Calculated properties

formula, symmetry, case, theory, drift mobility μ_a along a at room temperature [cm2/V·s], drift mobility μ_b along b at room temperature [cm2/V·s], 300 K charge-carrier drift mobility parallel to the c-axis [cm2/V·s]
Mg2PN3, "Cmc21, #36", mobile holes (h⁺), PBEsol on HSE06 bands, 31, 23, 24